First-principles data

| Formula | Symmetry | Theory | Unit-cell volume (Z = 2) [Å³] | Volume per atom [Å³] |
|---|---|---|---|---|
| VMn2B4 | Immm | r²SCAN | 114.1 | 8.150 |